DFT results

Compound & Space group & Functional & Remark & Result \\
\hline
HfTiSe4 & I41/amd & r2SCAN & - & unit cell volume 618.1 Å³; number of formula units Z 4 \\
Cu$_{3}$Al & P6$_{3}$/mmc, No. 194 & EAM (force field) & - & cell volume 92.59 Å³; number of formula units Z 2 \\
RbAmO2F2 & R-3m & PBEsol & - & volume of the unit cell (hexagonal axes, Z = 3) 306.7 Å³; volume per atom 17.04 Å³ \\
InGaAs$_{2}$O$_{8}$ & P-1, No. 2 & LDA & - & volume of the unit cell 121.4 Å³; number of formula units Z 1 \\
BaMgO2 & P3121 & PBEsol+D3(BJ) & - & volume of the unit cell (12 atoms) 195.1 Å³ \\
ZrGeCl$_{6}$ & P-31m, No. 162 & rev-vdW-DF2 & - & unit-cell volume 225.9 Å³; number of atoms in the cell 8 \\
CoAgSi$_{4}$ & R-3m, No. 166 & SevenNet-0 (machine-learned potential) & doubtful: it relaxed to a cell whose proportions differ from the given one's by over 8% & unit cell volume (hexagonal axes, Z = 3) 277.6 Å³ \\
MoSTe & P6$_{3}$mc, No. 186 & LDA & - & cell volume 120.3 Å³; number of atoms in the cell 6 \\
ZrLi & Pm-3m, No. 221 & PBE & - & volume of the conventional unit cell (2 atoms) 38.07 Å³ \\
Mg2Al2S3Te2 & P-3m1 & HSE06+D3 & - & cell volume 215.4 Å³; number of atoms in the cell 9 \\
AsPN$_{2}$F$_{4}$ & Cm, No. 8 & r2SCAN+D3(BJ) & - & volume of the unit cell (16 atoms) 226.1 Å³ \\
Al1 Sc1 Se3 & C2/m, monoclinic & rev-vdW-DF2 & - & conventional cell volume 487.4 Å³; number of formula units Z 4 \\
RbBa$_{2}$Mn$_{2}$F$_{11}$ & I4/mmm, No. 139 & r2SCAN+U & - & conventional cell volume (32 atoms) 539.5 Å³ \\
Bi$_{8}$PdSi$_{7}$O$_{28}$ & P1, No. 1 & r2SCAN & - & unit cell volume 606.8 Å³; number of formula units Z 1 \\
Au$_{2}$CuSb$_{4}$ & R-3m, No. 166 & BEEF-vdW & - & unit-cell volume (hexagonal axes) 515.4 Å³; number of atoms in the cell 21; volume per atom 24.54 Å³ \\
barium indium oxide & P4/mmm, No. 123 & TM & - & unit-cell volume 148.0 Å³; number of formula units Z 1; volume per atom 16.45 Å³ \\
SrCaCu$_{3}$O$_{5}$ & Imm2, No. 44 & MACE-MPA-0 (machine-learned potential) & - & unit cell volume (Z = 2) 243.4 Å³ \\
ordered La$_{3}$CuSi$_{0.5}$Ge$_{0.5}$Se$_{7}$ & P3, No. 143 & vdW-DF3-opt1 & - & unit-cell volume 599.4 Å³; number of atoms in the cell 24 \\
KCaBr3 & Pnma & r2SCAN+rVV10 & - & volume of the conventional unit cell (Z = 4) 648.6 Å³ \\
MnCo2Ga3 & P4/mmm & PBEsol & - & volume of the unit cell (6 atoms) 71.27 Å³ \\
CoPtGeSi & P4mm & rev-vdW-DF2 & - & conventional cell volume (4 atoms) 55.11 Å³; volume per atom 13.78 Å³ \\
TaNb$_{3}$C$_{4}$ & Pm-3m, No. 221 & rSCAN & - & cell volume 90.58 Å³; number of formula units Z 1 \\
Zn$_{3}$Al$_{24}$O$_{40}$ & Cm, No. 8 & r2SCAN & - & volume of the conventional unit cell 1258 Å³; number of formula units Z 2 \\
Cs2LiInF6 & R-3m & r2SCAN & - & cell volume (hexagonal axes, Z = 6) 1014 Å³ \\
Y$_{2}$ScInN$_{4}$ & P4/mmm, No. 123 & BEEF-vdW & - & unit cell volume 109.9 Å³; number of formula units Z 1 \\
Na$_{3}$UNp$_{2}$N$_{6}$ & C2/m, No. 12 & r2SCAN & - & unit cell volume (Z = 2) 357.8 Å³; volume per atom 14.91 Å³ \\
wittichenite-type Cu$_{3}$SbS$_{3}$ & - & r2SCAN+rVV10 & - & unit cell volume 522.5 Å³; number of formula units Z 4 \\
KVN2 & Fd-3m & HSE06 & - & volume of the unit cell (32 atoms) 546.4 Å³ \\
Ba$_{2}$FePbC$_{6}$ & P4/mmm, No. 123 & PBEsol & - & unit cell volume 158.0 Å³; number of atoms in the cell 10 \\
TaWCo$_{4}$Al$_{2}$ & P4/mmm, No. 123 & PBEsol & - & volume of the unit cell 100.3 Å³; number of formula units Z 1 \\
Lu6O6SeS2 & P-31m & r2SCAN & - & volume of the conventional unit cell (15 atoms) 236.4 Å³; volume per atom 15.76 Å³ \\
ordered AlP$_{0.2}$As$_{0.8}$ & I-4, No. 82 & GFN1-xTB (tight binding) & - & unit cell volume 431.5 Å³; number of atoms in the cell 20 \\